{"formula": "Ba2AlSi", "sg": "Amm2", "case": "(001) surface", "xc": "DFT-r2SCAN", "r2SCAN-calculated energy of nondissociative adsorption of NH3 [eV]": -0.54}